Simulation summary

1. In8IrYb2 in P4/mmm, #123: r²SCAN vibrational free energy at 50 K 17 meV/atom, vibrational free energy at 100 K 10 meV/atom, vibrational free energy at 200 K -19 meV/atom, vibrational free energy at 298 K -61 meV/atom, vibrational free energy at 600 K -232 meV/atom, vibrational free energy at 1000 K -518 meV/atom
2. Sm(HCO2)3 in R3m, #160: r²SCAN vibrational free energy at 50 K 155 meV/atom, vibrational free energy at 100 K 154 meV/atom, vibrational free energy at 200 K 146 meV/atom, vibrational free energy at 298 K 133 meV/atom, vibrational free energy at 600 K 66 meV/atom, vibrational free energy at 1000 K -65 meV/atom
3. MoOF4 in P2_1/c, #14: r2SCAN+rVV10 vibrational free energy at 50 K 63 meV/atom, vibrational free energy at 100 K 60 meV/atom, vibrational free energy at 200 K 46 meV/atom, vibrational free energy at 298 K 24 meV/atom, vibrational free energy at 600 K -81 meV/atom, vibrational free energy at 1000 K -274 meV/atom
4. SrS2C2N2 in C2/c, #15: r²SCAN vibrational free energy at 50 K 84 meV/atom, vibrational free energy at 100 K 81 meV/atom, vibrational free energy at 200 K 66 meV/atom, vibrational free energy at 298 K 43 meV/atom, vibrational free energy at 600 K -63 meV/atom, vibrational free energy at 1000 K -255 meV/atom
5. ordered Cd0.5Zn0.5Te in Cm, #8: r2SCAN+rVV10 vibrational free energy at 50 K 19 meV/atom, vibrational free energy at 100 K 12 meV/atom, vibrational free energy at 200 K -17 meV/atom, vibrational free energy at 298 K -58 meV/atom, vibrational free energy at 600 K -226 meV/atom, vibrational free energy at 1000 K -510 meV/atom
6. Cs2ThN6O18 in P2_1/c, #14: r²SCAN vibrational free energy at 50 K 98 meV/atom, vibrational free energy at 100 K 95 meV/atom, vibrational free energy at 200 K 81 meV/atom, vibrational free energy at 298 K 60 meV/atom, vibrational free energy at 600 K -35 meV/atom, vibrational free energy at 1000 K -210 meV/atom
7. NiGeF6 in P-31c: r2SCAN+U vibrational free energy at 50 K 61 meV/atom, vibrational free energy at 100 K 60 meV/atom, vibrational free energy at 200 K 51 meV/atom, vibrational free energy at 298 K 34 meV/atom, vibrational free energy at 600 K -54 meV/atom, vibrational free energy at 1000 K -228 meV/atom
8. monazite-type CeAsO4: r2SCAN+U vibrational free energy at 50 K 69 meV/atom, vibrational free energy at 100 K 67 meV/atom, vibrational free energy at 200 K 56 meV/atom, vibrational free energy at 298 K 37 meV/atom, vibrational free energy at 600 K -55 meV/atom, vibrational free energy at 1000 K -232 meV/atom
9. AlGaAg2Se4 in I-4, #82: r2SCAN+rVV10 vibrational free energy at 50 K 28 meV/atom, vibrational free energy at 100 K 21 meV/atom, vibrational free energy at 200 K -4 meV/atom, vibrational free energy at 298 K -39 meV/atom, vibrational free energy at 600 K -192 meV/atom, vibrational free energy at 1000 K -453 meV/atom
10. AlPtPr in Pnma, #62: r²SCAN vibrational free energy at 50 K 26 meV/atom, vibrational free energy at 100 K 20 meV/atom, vibrational free energy at 200 K -4 meV/atom, vibrational free energy at 298 K -38 meV/atom, vibrational free energy at 600 K -189 meV/atom, vibrational free energy at 1000 K -448 meV/atom
11. Gd4Sr3O9 in R3, #146: r²SCAN vibrational free energy at 50 K 47 meV/atom, vibrational free energy at 100 K 44 meV/atom, vibrational free energy at 200 K 30 meV/atom, vibrational free energy at 298 K 6 meV/atom, vibrational free energy at 600 K -106 meV/atom, vibrational free energy at 1000 K -312 meV/atom
12. CaCl2-type PtO2: r²SCAN vibrational free energy at 50 K 79 meV/atom, vibrational free energy at 100 K 78 meV/atom, vibrational free energy at 200 K 71 meV/atom, vibrational free energy at 298 K 58 meV/atom, vibrational free energy at 600 K -16 meV/atom, vibrational free energy at 1000 K -168 meV/atom
13. Sn3MnBa4O12 in Im-3m, #229: r2SCAN+U vibrational free energy at 50 K 55 meV/atom, vibrational free energy at 100 K 53 meV/atom, vibrational free energy at 200 K 42 meV/atom, vibrational free energy at 298 K 22 meV/atom, vibrational free energy at 600 K -77 meV/atom, vibrational free energy at 1000 K -264 meV/atom
14. Ag4GeP10 in R3m, #160: r²SCAN vibrational free energy at 50 K 44 meV/atom, vibrational free energy at 100 K 41 meV/atom, vibrational free energy at 200 K 25 meV/atom, vibrational free energy at 298 K -1 meV/atom, vibrational free energy at 600 K -118 meV/atom, vibrational free energy at 1000 K -333 meV/atom
15. ErCsSiS4 in P2_12_12_1, #19: r2SCAN+rVV10 vibrational free energy at 50 K 40 meV/atom, vibrational free energy at 100 K 36 meV/atom, vibrational free energy at 200 K 17 meV/atom, vibrational free energy at 298 K -12 meV/atom, vibrational free energy at 600 K -140 meV/atom, vibrational free energy at 1000 K -369 meV/atom
16. In2Ra3O5Cl2 in I4/mmm, #139: r²SCAN vibrational free energy at 50 K 38 meV/atom, vibrational free energy at 100 K 34 meV/atom, vibrational free energy at 200 K 15 meV/atom, vibrational free energy at 298 K -14 meV/atom, vibrational free energy at 600 K -143 meV/atom, vibrational free energy at 1000 K -373 meV/atom
17. ordered ZnTe0.5Se0.5 in P-4m2, #115: r2SCAN+rVV10 vibrational free energy at 50 K 25 meV/atom, vibrational free energy at 100 K 20 meV/atom, vibrational free energy at 200 K -4 meV/atom, vibrational free energy at 298 K -38 meV/atom, vibrational free energy at 600 K -188 meV/atom, vibrational free energy at 1000 K -446 meV/atom
18. AuSrBaAs in F-43m, #216: r2SCAN+rVV10 vibrational free energy at 50 K 14 meV/atom, vibrational free energy at 100 K 4 meV/atom, vibrational free energy at 200 K -30 meV/atom, vibrational free energy at 298 K -76 meV/atom, vibrational free energy at 600 K -262 meV/atom, vibrational free energy at 1000 K -569 meV/atom
19. Ga2NiTb in Cmcm, #63: r²SCAN vibrational free energy at 50 K 27 meV/atom, vibrational free energy at 100 K 23 meV/atom, vibrational free energy at 200 K 2 meV/atom, vibrational free energy at 298 K -30 meV/atom, vibrational free energy at 600 K -172 meV/atom, vibrational free energy at 1000 K -420 meV/atom
20. V4MgO10 in P-1, #2: r2SCAN+U vibrational free energy at 50 K 77 meV/atom, vibrational free energy at 100 K 76 meV/atom, vibrational free energy at 200 K 69 meV/atom, vibrational free energy at 298 K 56 meV/atom, vibrational free energy at 600 K -20 meV/atom, vibrational free energy at 1000 K -174 meV/atom
21. HfCu2Ca2S5 in C2/m, #12: r²SCAN vibrational free energy at 50 K 34 meV/atom, vibrational free energy at 100 K 31 meV/atom, vibrational free energy at 200 K 13 meV/atom, vibrational free energy at 298 K -16 meV/atom, vibrational free energy at 600 K -145 meV/atom, vibrational free energy at 1000 K -375 meV/atom
22. HfGe in Fm-3m, #225: r²SCAN vibrational free energy at 50 K 29 meV/atom, vibrational free energy at 100 K 25 meV/atom, vibrational free energy at 200 K 5 meV/atom, vibrational free energy at 298 K -26 meV/atom, vibrational free energy at 600 K -165 meV/atom, vibrational free energy at 1000 K -408 meV/atom
23. Pb2CuB2O6 in P2_1/c, #14: r²SCAN vibrational free energy at 50 K 82 meV/atom, vibrational free energy at 100 K 79 meV/atom, vibrational free energy at 200 K 67 meV/atom, vibrational free energy at 298 K 47 meV/atom, vibrational free energy at 600 K -45 meV/atom, vibrational free energy at 1000 K -221 meV/atom
24. SiP2O7 in P2_1/c, #14: r²SCAN vibrational free energy at 50 K 109 meV/atom, vibrational free energy at 100 K 109 meV/atom, vibrational free energy at 200 K 105 meV/atom, vibrational free energy at 298 K 96 meV/atom, vibrational free energy at 600 K 42 meV/atom, vibrational free energy at 1000 K -80 meV/atom
25. InZr3F15 in R-3c: r²SCAN vibrational free energy at 50 K 55 meV/atom, vibrational free energy at 100 K 53 meV/atom, vibrational free energy at 200 K 43 meV/atom, vibrational free energy at 298 K 24 meV/atom, vibrational free energy at 600 K -72 meV/atom, vibrational free energy at 1000 K -257 meV/atom
26. SnSc2MnO6 in R3, #146: r2SCAN+U vibrational free energy at 50 K 65 meV/atom, vibrational free energy at 100 K 64 meV/atom, vibrational free energy at 200 K 57 meV/atom, vibrational free energy at 298 K 42 meV/atom, vibrational free energy at 600 K -41 meV/atom, vibrational free energy at 1000 K -206 meV/atom
27. InAg2Dy in Fm-3m, #225: r²SCAN vibrational free energy at 50 K 16 meV/atom, vibrational free energy at 100 K 8 meV/atom, vibrational free energy at 200 K -24 meV/atom, vibrational free energy at 298 K -67 meV/atom, vibrational free energy at 600 K -245 meV/atom, vibrational free energy at 1000 K -540 meV/atom
28. Be2CdSe3 in Fdd2, #43: r²SCAN vibrational free energy at 50 K 45 meV/atom, vibrational free energy at 100 K 41 meV/atom, vibrational free energy at 200 K 25 meV/atom, vibrational free energy at 298 K 0.0 meV/atom, vibrational free energy at 600 K -118 meV/atom, vibrational free energy at 1000 K -331 meV/atom
29. CoMoB in Pnma, #62: r²SCAN vibrational free energy at 50 K 62 meV/atom, vibrational free energy at 100 K 61 meV/atom, vibrational free energy at 200 K 54 meV/atom, vibrational free energy at 298 K 38 meV/atom, vibrational free energy at 600 K -46 meV/atom, vibrational free energy at 1000 K -215 meV/atom
30. VO2 in C2/c, #15: r2SCAN+U vibrational free energy at 50 K 76 meV/atom, vibrational free energy at 100 K 76 meV/atom, vibrational free energy at 200 K 69 meV/atom, vibrational free energy at 298 K 55 meV/atom, vibrational free energy at 600 K -20 meV/atom, vibrational free energy at 1000 K -174 meV/atom
31. Mn3YSr2O8 in P4/mmm, #123: r2SCAN+U vibrational free energy at 50 K 56 meV/atom, vibrational free energy at 100 K 54 meV/atom, vibrational free energy at 200 K 44 meV/atom, vibrational free energy at 298 K 26 meV/atom, vibrational free energy at 600 K -68 meV/atom, vibrational free energy at 1000 K -250 meV/atom
32. Na3VF6 in P21/c: r2SCAN+U vibrational free energy at 50 K 47 meV/atom, vibrational free energy at 100 K 45 meV/atom, vibrational free energy at 200 K 32 meV/atom, vibrational free energy at 298 K 9 meV/atom, vibrational free energy at 600 K -99 meV/atom, vibrational free energy at 1000 K -300 meV/atom